First-principles data

tetragonal Zr3TiO8 (No. 121) by DFT-PBE => volume of the conventional unit cell 271.5 Å³, number of formula units Z 2
rhombohedral SrPb2V2O8 (No. 166) by GAM => volume of the conventional unit cell (hexagonal axes, 39 atoms) 598.8 Å³
α-arsenic telluride by r2SCAN+rVV10, at 300 K with vibrations => volume of the conventional unit cell 592.4 Å³, number of atoms in the cell 20
hexagonal KZnAs (No. 194) by r2SCANh => volume of the conventional unit cell 156.8 Å³, number of atoms in the cell 6
rhombohedral lithium iron(III) oxide (LiFeO2) (No. 166) by DFT-PBEsol => volume of the conventional unit cell (hexagonal axes) 95.05 Å³, number of atoms in the cell 12
tetragonal Cu4Al3GaGe4 (No. 107) by hybrid DFT (HSE06) => volume of the conventional unit cell (24 atoms) 379.6 Å³, volume per atom 15.82 Å³
tetragonal ScPt2Ga (No. 123) by HSE12 => volume of the conventional unit cell 64.65 Å³, number of atoms in the cell 4, volume per atom 16.16 Å³
Mn3ZnN antiperovskite by DFT (r2SCAN) (remark: doubtful: two programs disagree under PBEsol) => volume of the conventional unit cell (5 atoms) 61.74 Å³
orthorhombic calcium tantalum oxynitride (CaTaO2N) (No. 26) by r2SCAN+D4 => volume of the conventional unit cell (20 atoms) 243.8 Å³
monoclinic ordered NiGe0.5Si0.5 (No. 11) by PET-OMat-S (machine-learned potential) => volume of the conventional unit cell 103.1 Å³, number of atoms in the cell 8, volume per atom 12.89 Å³
CsAuF3 (I4/mmm) by r2SCAN+rVV10 => volume of the conventional unit cell 393.2 Å³, number of formula units Z 4
HfZrTi2O8 (Pmm2) by MACE-MPA-0+D3(BJ) (machine-learned potential) => volume of the conventional unit cell 156.1 Å³, number of formula units Z 1, volume per atom 13.01 Å³
cubic K2NaFeF6 (No. 225) by r2SCAN+U => volume of the conventional unit cell 570.4 Å³, number of atoms in the cell 40, volume per atom 14.26 Å³
trigonal Na2ThSb2 (No. 164) by hybrid DFT (HSE06) => volume of the conventional unit cell 157.7 Å³, number of formula units Z 1
CsInI2 (Pmma) by r2SCAN+rVV10 => volume of the conventional unit cell (Z = 2) 337.0 Å³, volume per atom 42.13 Å³
orthorhombic ordered Al0.5Ga0.5Pd (No. 63) by DFT-PBEsol => volume of the conventional unit cell 227.0 Å³, number of atoms in the cell 16, volume per atom 14.19 Å³
K2AgCl3 (I4/mmm) by PET-OMat-S (machine-learned potential) => volume of the conventional unit cell 346.0 Å³, number of atoms in the cell 12
orthorhombic K2PdSe2 (No. 71) by optB86b-vdW => volume of the conventional unit cell (10 atoms) 266.4 Å³, volume per atom 26.64 Å³
VW2CN2 (P3m1) by DFT-PBEsol => volume of the conventional unit cell (Z = 1) 58.06 Å³, volume per atom 9.677 Å³
trigonal AuCuSnBi (No. 156) by PET-MAD-S 1.6 (machine-learned potential) => volume of the conventional unit cell 88.33 Å³, number of formula units Z 1, volume per atom 22.08 Å³
hexagonal Zr6CoSi2 (No. 189) by DFT (r2SCAN) => volume of the conventional unit cell (Z = 1) 172.7 Å³, volume per atom 19.19 Å³
triclinic PbTe23S11O80(SO4) (No. 1) by r2SCAN+rVV10 => volume of the conventional unit cell (120 atoms) 1710 Å³
orthorhombic La2NiCu (No. 38) by DFT-PBEsol => volume of the conventional unit cell (8 atoms) 182.8 Å³
monoclinic Ba20PtRu11O48 (No. 6) by DFT (r2SCAN) => volume of the conventional unit cell 1277 Å³, number of atoms in the cell 80, volume per atom 15.96 Å³